{"formula": "CaCuN", "sg": "I4/mmm, No. 139", "xc": "PBE", "unit cell volume [Å³]": 394.6, "number of atoms in the cell": 24, "volume per atom [Å³]": 16.44}
{"formula": "Gd5ScTeO12", "sg": "P1, No. 1", "xc": "HISS", "cell volume V [Å³]": 259.5, "number of formula units Z": 1}
{"formula": "Ni2AgAl3", "sg": "P4/mmm, No. 123", "xc": "PBEsol", "cell volume V (Z = 1) [Å³]": 78.59, "volume per atom [Å³]": 13.10}
{"formula": "Zn3GaO4", "sg": "I-42m, No. 121", "xc": "r2SCAN", "unit cell volume (Z = 2) [Å³]": 194.7, "volume per atom [Å³]": 12.17}
{"formula": "InAlAsSb", "sg": "Pmm2, No. 25", "xc": "PBEsol", "conventional cell volume [Å³]": 114.0, "number of formula units Z": 1}
{"formula": "VMnFeMg", "sg": "F-43m, No. 216", "xc": "PBEsol", "remark": "doubtful", "unit cell volume (16 atoms) [Å³]": 199.6}
{"formula": "LiFeTiO4", "sg": "C2", "xc": "SevenNet-0 (machine-learned potential)", "unit-cell volume (Z = 2) [Å³]": 146.2}
{"formula": "ScPdGa", "sg": "Pnma, No. 62", "xc": "r2SCAN", "conventional cell volume (Z = 4) [Å³]": 206.9}
{"formula": "Nb3W3Al2", "sg": "R32", "xc": "PBEsol", "cell volume V (hexagonal axes, Z = 3) [Å³]": 384.8}
{"formula": "Pd7Li3", "sg": "C2/m, No. 12", "xc": "PET-OMat-S (machine-learned potential)", "conventional cell volume [Å³]": 291.2, "number of atoms in the cell": 20}
{"formula": "KAgTe", "sg": "P63/mmc, No. 194", "xc": "r2SCAN", "unit cell volume [Å³]": 190.4, "number of atoms in the cell": 6}
{"formula": "Au2ZnGa", "sg": "P4/mmm, No. 123", "xc": "r2SCAN", "cell volume (Z = 1) [Å³]": 65.92}
{"formula": "α-hafnium", "xc": "PBE", "unit cell volume [Å³]": 44.89, "number of atoms in the cell": 2}
{"formula": "Cu3Si2Bi3", "sg": "P21/c", "xc": "r²SCAN+rVV10", "cell volume [Å³]": 1351, "number of formula units Z": 8}
{"formula": "NiV2O6", "sg": "P42/mnm", "xc": "r²SCAN+U+rVV10", "unit cell volume (Z = 2) [Å³]": 174.6}
{"formula": "Ce2PdZnO6", "sg": "R-3, No. 148", "xc": "PBEsol", "unit cell volume (hexagonal axes) [Å³]": 362.5, "number of formula units Z": 3}
{"formula": "SrCa3Ru2O8", "sg": "Iba2, No. 45", "xc": "r2SCAN", "unit cell volume [Å³]": 714.6, "number of formula units Z": 4, "volume per atom [Å³]": 12.76}
{"formula": "HfTiVSi6", "sg": "Cm", "xc": "PET-OMAD-S (machine-learned potential)", "remark": "doubtful: it relaxed to a cell whose proportions differ from the given one's by over 8%", "cell volume [Å³]": 255.7, "number of formula units Z": 2, "volume per atom [Å³]": 14.21}
{"formula": "Sr2Ir2GaSi", "sg": "P4mm", "xc": "PBEsol", "unit cell volume [Å³]": 135.0, "number of atoms in the cell": 6, "volume per atom [Å³]": 22.50}
{"formula": "MgAl2N2", "sg": "R-3m, No. 166", "xc": "PBE+D3", "volume of the conventional unit cell (hexagonal axes) [Å³]": 169.0, "number of atoms in the cell": 15}
{"formula": "Ta2Al3", "sg": "P4/m, No. 83", "xc": "optB88-vdW", "volume of the conventional unit cell (10 atoms) [Å³]": 164.4}
{"formula": "Pd2Cu", "sg": "Immm", "xc": "r2SCAN", "unit cell volume (6 atoms) [Å³]": 83.40, "volume per atom [Å³]": 13.90}
{"formula": "VCoSi", "sg": "F-43m, No. 216", "xc": "PBEsol", "unit cell volume [Å³]": 155.3, "number of atoms in the cell": 12, "volume per atom [Å³]": 12.94}
{"formula": "barium cyanamide", "sg": "R-3c, No. 167", "xc": "r2SCAN", "unit-cell volume (hexagonal axes, 72 atoms) [Å³]": 1442}